First-principles data

In2SeS (P-3m1), 2D sheet, 2L
functional: SevenNet-0+D3(BJ) (machine-learned potential)
cleavage energy: 0.32 J/m²

WSSe (P3m1), 2D sheet, 2L
functional: PBE+D3(BJ)
cleavage energy: 0.60 J/m²

WSTe (P-3m1), sheet, 1 layer
functional: PET-OMAD-S+D3(BJ) (machine-learned potential)
cleavage energy: 0.93 J/m²

TiSnS2Se2 (Pm), 2D sheet, layer count 1
functional: LDA
remark: doubtful: it includes the strain energy of another functional's geometry
cleavage energy: 0.28 J/m²

Sn2Pt2S7Se (Cm), 2D sheet, layer count 1
functional: PET-OMat-S+D3(BJ) (machine-learned potential)
cleavage energy: 0.37 J/m²

NbOI2 (C2), sheet, 2 layers
functional: PBE+D3(BJ)
cleavage energy: 0.30 J/m²

black arsenic, 2D sheet, 2L
functional: LDA
cleavage energy: 0.47 J/m²

Hf2Sn2Se3S5 (Cm), 2D sheet, 2L
functional: PBE+D3(BJ)
cleavage energy: 0.38 J/m²

HfPtS4 (P2/m), 2D sheet, 2L
functional: PBE+D3(BJ)
remark: doubtful: the cells may differ in a second way, such as a distortion that only some of them made, so their differences needn't come from the stated change
cleavage energy: 0.34 J/m²

indium tribromide (C2/m), 2D sheet, 2L
functional: r2SCAN+D3(BJ)
cleavage energy: 0.18 J/m²

BAs (P63/mmc), sheet, 2 layers
functional: r2SCAN+rVV10
cleavage energy: 0.33 J/m²

Sb2S3 (R-3m), sheet, 2 layers
functional: PBE+D3(BJ)
cleavage energy: 0.35 J/m²